Calculated properties

compound & symmetry & method & remark & result \\
\hline
AgTaCl7 & P-1 & r²SCAN+rVV10 & - & unit cell volume 454.7 Å³; number of atoms in the cell 18 \\
Ag2SrGeS4 & I-42m & r²SCAN+rVV10 & - & unit cell volume 353.4 Å³; number of atoms in the cell 16; volume per atom 22.09 Å³ \\
monoclinic Cu3Sn4 & C2/m, No. 12 & r²SCAN & - & unit cell volume 275.7 Å³; number of formula units Z 2 \\
tetragonal YGaAs2 & P-4m2, No. 115 & AM05 & - & unit cell volume (4 atoms) 112.6 Å³ \\
rhombohedral TiGaBr6 & R-3, No. 148 & SevenNet-l3i5 (machine-learned potential) & - & unit cell volume (hexagonal axes, 24 atoms) 680.6 Å³ \\
Y4Ta11ReO36 & P1 & r²SCANh & - & unit cell volume (Z = 1) 638.6 Å³; volume per atom 12.28 Å³ \\
cubic Hf3Cu & Pm-3n, No. 223 & r²SCAN & - & unit cell volume 154.3 Å³; number of formula units Z 2; volume per atom 19.29 Å³ \\
Ba3SrSn2Te6 & P1 & HSE & doubtful: the cells may differ in a second way, such as a distortion that only some of them made, so their differences needn't come from the stated change & unit cell volume (12 atoms) 480.7 Å³; volume per atom 40.06 Å³ \\
rhombohedral HfSiC2 & R3m, No. 160 & PET-MAD-S 1.6 (machine-learned potential) & - & unit cell volume (hexagonal axes, 12 atoms) 157.2 Å³; volume per atom 13.10 Å³ \\
α-quartz SiO2 & P3221 & Tersoff (force field) & - & unit cell volume 123.7 Å³; number of formula units Z 3 \\
TiGa3O6 & R3 & GGA-PBEsol & - & unit cell volume (hexagonal axes) 300.3 Å³; number of atoms in the cell 30; volume per atom 10.01 Å³ \\
monoclinic NaNiTe2 & C2/c, No. 15 & GGA-PBEsol & - & unit cell volume 400.7 Å³; number of formula units Z 4 \\
Eu3In4Ge & I4/mcm & PBE+U & - & unit cell volume (32 atoms) 959.4 Å³ \\
cubic MgIn3O & Pm-3m, No. 221 & GGA-PBEsol & - & unit cell volume (Z = 1) 109.8 Å³ \\
tetragonal VMo5B4 & P4/m, No. 83 & r²SCAN & - & unit cell volume (Z = 1) 110.8 Å³ \\
orthorhombic BiSbO4 & Cmmm, No. 65 & GGA-PBE & - & unit cell volume 177.0 Å³; number of formula units Z 2 \\
Ta4Nb2Al7 & R3m & GGA-PBEsol & - & unit cell volume (hexagonal axes) 624.0 Å³; number of formula units Z 3 \\
SrCaZrMnO6 & Pmmm & GGA-PBEsol & - & unit cell volume (10 atoms) 121.8 Å³ \\
LiMn3Nb8O16 & P3m1 & r²SCAN & - & unit cell volume 344.4 Å³; number of formula units Z 1 \\
monoclinic Sn2SSe3 & Cm, No. 8 & HSE06+D3 & - & unit cell volume 619.9 Å³; number of atoms in the cell 24; volume per atom 25.83 Å³ \\
trigonal NaLiCd2Sb2 & P3m1, No. 156 & r²SCAN & - & unit cell volume 151.0 Å³; number of formula units Z 1 \\
orthorhombic SiSe2 & Fdd2, No. 43 & GGA-PBE & - & unit cell volume 2278 Å³; number of formula units Z 24; volume per atom 31.63 Å³ \\
monoclinic VSiO3 & C2/c, No. 15 & r²SCAN & - & unit cell volume 416.8 Å³; number of formula units Z 8 \\
LiNbO3 & R3m & r²SCAN & - & unit cell volume (hexagonal axes) 186.3 Å³; number of atoms in the cell 15; volume per atom 12.42 Å³ \\